Computed values

According to r2SCAN, P_i diffusion in ordered zinc-blende SiGe (singly negative) has a migration barrier (in all three dimensions) of 0.67 eV.
According to r²SCAN on a learned potential's paths, migration of the Ba vacancy in BaTaP2O8 (C2/m, no. 12) (ion charge: 2, path: the easiest) has a migration barrier of 1.77 eV.
At the r2SCAN level, B migration by the interstitial mechanism in YF3 (orthorhombic, charge +3) (remark: this method missed its lab check) shows a migration barrier (along [0 1 0]) of 1.24 eV.
According to r²SCAN on a learned potential's paths, Ir_i diffusion in NiAs-type SnIr (path: the easiest) has a migration barrier of 2.39 eV.
According to r2SCAN, Ti migration by the vacancy mechanism in ZnS (F-43m) (zinc-blende, on Zn's site, paired with a vacancy of Zn, charge 0) has a migration barrier (in all three dimensions) of 1.24 eV and a top of the highest hop in which the guest moves of 0.99 eV.
According to HSE06, O_i diffusion in zinc-blende gallium phosphide (net charge 0) has a migration barrier (in all three dimensions) of 2.51 eV.
At the r2SCAN level, Va_N-mediated O_N diffusion in WC-type tantalum nitride shows a migration barrier (within the (0 0 1) plane) of 3.95 eV, a top of the highest hop in which the guest moves of 3.17 eV and a upper bound on the migration barrier (in all three dimensions) of 6.30 eV.
According to r2SCAN, Va_Al-mediated In_Al diffusion in wurtzite aluminum nitride (triply negative) has a migration barrier (within the (0 0 1) plane) of 2.42 eV, a top of the highest hop in which the guest moves of 1.10 eV and a upper bound on the migration barrier (in all three dimensions) of 2.72 eV.
At the r2SCAN level, Ge_i diffusion in corundum aluminum oxide (net charge +4) (remark: this method missed its lab check) shows a migration barrier (in all three dimensions) of 3.48 eV.
At the HSE06 level, Ar migration by the interstitial mechanism in InP (zinc-blende, charge 0) shows a migration barrier (in all three dimensions) of 1.03 eV.
At the r2SCAN level, B_i diffusion in fluorite-type calcium fluoride (singly negative, unpaired electrons: 2) (remark: this method missed its lab check) shows a migration barrier (in all three dimensions) of 1.06 eV.
At the HSE06 level, Va_Si-mediated In_Si diffusion in diamond-cubic silicon (singly negative) (remark: In r2SCAN, at the lowest form, the triplet lies only +0.02 eV from the closed shell before it relaxes, and it has a path only in the smaller cell; r2SCAN's value in the smaller cell, where this and the later corrections are taken, differs from the larger cell's by 0.20 eV; this method missed its lab check) shows a migration barrier (in all three dimensions) of 2.27 eV.
At the r2SCAN level, Ga_i diffusion in diamond-cubic carbon (singly positive) shows a migration barrier (along [0 1 1]) of 3.51 eV and a upper bound on the migration barrier (in all three dimensions) of 3.55 eV.
According to HSE06, interstitial vanadium diffusion in bulk 2H-tungsten disulfide (doubly positive, unpaired electrons: 3) (remark: r2SCAN's barrier changed by -0.15 eV from the smaller supercell to the larger, so it may not be converged in the cell's size) has a migration barrier (within the (0 0 1) plane) of 1.37 eV.
At the r2SCAN level, Li_i diffusion in zinc-blende boron nitride (singly positive) shows a migration barrier (in all three dimensions) of 1.78 eV.
At the RPA+ on HSE06's orbitals level, Li migration by the interstitial mechanism in SiC (3C, charge +1) (remark: this method missed its lab check) shows a migration barrier (in all three dimensions) of 2.03 eV.
At the HSE06 on a learned potential's paths level, migration of the H vacancy in PrHF10B2 (P21/m, no. 11) (ion charge: 1, path: the easiest) shows a migration barrier of 1.48 eV.
At the r2SCAN level, Ag migration by the interstitial mechanism in LaAlO3 (rhombohedral, charge +1) (remark: this method missed its lab check) shows a migration barrier (in all three dimensions) of 1.25 eV.
According to HSE06, Al_i diffusion in diamond-cubic germanium (singly positive) has a migration barrier (in all three dimensions) of 1.21 eV.
At the r2SCAN level, C_i diffusion in zinc-blende cadmium telluride (net charge 0, unpaired electrons: 2) (remark: If the spin changes on the way, to 0 unpaired electrons, the barrier in r2SCAN could be as low as 0.78 eV; If the spin changes on the way, to 0 unpaired electrons, the barrier in HSE06 could be as low as 0.80 eV) shows a migration barrier (in all three dimensions) of 0.98 eV.
According to r²SCAN on a learned potential's paths, Cu migration by the vacancy mechanism in CuAu-ordered CuInS2 (P-4m2) (charge: 1, path: the easiest) has a migration barrier of 1.20 eV.
At the HSE06 level, Va_Zr-mediated Ge_Zr diffusion in monoclinic zirconium dioxide (net charge -4) (remark: this method missed its lab check) shows a migration barrier (along [0 0 1]) of 2.72 eV.
At the r2SCAN level, Va_Ti-mediated Hf_Ti diffusion in rutile titanium dioxide (net charge -4) (remark: this method missed its lab check) shows a migration barrier (along [0 0 1]) of 2.37 eV.
At the HSE06 level, As_i diffusion in rock-salt magnesium oxide (singly negative) (remark: this method missed its lab check) shows a migration barrier (in all three dimensions) of 0.99 eV.
At the HSE06 level, F_i diffusion in α-quartz silica (singly negative) (remark: this method missed its lab check) shows a migration barrier (along [0 0 1]) of 0.26 eV.
At the r2SCAN level, Mn_i diffusion in bixbyite scandia (triply positive, unpaired electrons: 4) shows a migration barrier (in all three dimensions) of 0.96 eV.
At the HSE06 level, Va_Zn-mediated Cd_Zn diffusion in zinc-blende ZnTe (doubly negative) (remark: this method missed its lab check) shows a migration barrier (in all three dimensions) of 1.39 eV.
According to r²SCAN on a learned potential's paths, migration of the Ge vacancy in C49 hafnium digermanide (path: the easiest) has a migration barrier of 0.14 eV.
According to HSE06 on a learned potential's paths, Ba migration by the vacancy mechanism in rock-salt BaO (Fm-3m) (charge: 2, path: the easiest) has a migration barrier of 1.27 eV.
According to RPA+ on r²SCAN's orbitals, Ar_i diffusion in wurtzite gallium nitride (net charge 0) (remark: this method missed its lab check) has a migration barrier (within the (0 0 1) plane) of 1.15 eV.
According to CCSD(T) embedded in RPA+, Va_Zn-mediated Be_Zn diffusion in wurtzite zinc oxide (doubly negative) (remark: this method missed its lab check) has a migration barrier (in all three dimensions) of 1.71 eV.
At the r2SCAN level, Cl migration by the interstitial mechanism in InGaAs2 (ordered zinc-blende, charge +1) (remark: not checked against measurements) shows a migration barrier (within the (0 0 1) plane) of 1.19 eV.